Computed values

crystal & symmetry & system & theory & enthalpy of dissolution per Sb atom [eV] & solution energy of Sb at the solubility limit [eV] & lattice volume change per dissolved antimony atom [Å^3] \\
\hline
CHf$_{5}$N$_{4}$ & No. 166 & Sb as a dilute alloying solute & r2SCAN & 4.71 & 4.71 & 6.2 \\